Simulation summary

At the HSE06 + SOC level, Sn₂Mg₃Ba (C2/m) shows an undoped σ/τ along the least conducting axis at 300 K of 41 ×10¹⁸ per Ω m s, an undoped σ/τ along the least conducting axis at 600 K of 46 ×10¹⁸ per Ω m s and an undoped σ/τ along the least conducting axis at 900 K of 46 ×10¹⁸ per Ω m s.